DFT results

- chalcopyrite copper aluminum sulfide: DFT-r2SCAN (remark: signs depend on the cell's orientation) d14 2.7 pC/N, d36 2.2 pC/N